r²SCAN+rVV10 run on Pt2Te [Cmcm] finished: real part of the dielectric constant at a wavelength of 633 nm = -3.6, ε″(633 nm) = 20
r²SCAN+U run on Sr2NiRuO6 [I4/m] finished: real part of the dielectric constant at a wavelength of 633 nm = 11, ε″(633 nm) = 3.8